DFT results

In2MgGeN4 in I-42m, -0.5% biaxial strain in the (100) plane; HSE06; lattice constant c 9.218 Å; density 5.904 g/cm³; mean distance to the nearest neighbour 1.969 Å; shortest distance from Ge to its first shell of neighbours 1.873 Å; longest distance from Ge to its first shell of neighbours 1.873 Å; strain normal to the (100) plane 0.555 %
Cr4GaS8 in F-43m; r2SCAN; formation energy -1.0 eV/atom
stannous monofluorophosphate in P2_1/c, small electron polaron; r2SCAN+rVV10; trapping energy 0.50 eV; level below conduction band 2.06 eV; distortion energy 1.56 eV
Ga3Al3P2Sb4 in Cm; PET-OMAD-S (machine-learned potential); volume 26 Å³/atom
Fe3MnTaGe in P6_3mc; r2SCAN with spin-orbit coupling in second variation; orbital moment of the most magnetic atom in r2SCAN 0.009 μB
famatinite-type Cu3AsSe4, +1.5% shear strain between [110] and [001]; r2SCAN (remark: without LO-TO splitting); highest zone-center phonon 228 cm-1
monoclinic gallium monotelluride; r2SCAN with spin–orbit coupling; undoped Seebeck coefficient (best conducting, 600 K) -708 μV/K; undoped Seebeck coefficient (best conducting, 900 K) -435 μV/K; undoped Seebeck coefficient (second, 600 K) 310 μV/K; undoped Seebeck coefficient (second, 900 K) 260 μV/K; undoped Seebeck coefficient (third, 600 K) -944 μV/K; undoped Seebeck coefficient (third, 900 K) -690 μV/K
Ag3Y2La3 in Immm; r2SCAN; field gradient Vzz (Y) 7.05 ×10²¹ V/m²; field gradient's asymmetry (Y) 0.36
CrPdF6 in P-1; r2SCAN+U; magnetic moment 0.0 μB/atom
NaCuCoF5 in P-1; r2SCAN+U; electron mass (at 15° from [101]) 7.3 m_e; electron mass (at 9° from the normal to the ac plane) 22 m_e; electron mass (at 10° from [10−1]) 32 m_e
IrMgTb4 in F-43m; r2SCAN; permittivity at 633 nm (ε1) 0.67; permittivity at 633 nm (ε2) 20
BeCdSi2As4 in I-4; r2SCAN's bands fitted to HSE06's (with spin-orbit coupling); band gap of the bands used, in HSE06 with spin-orbit coupling 1.70 eV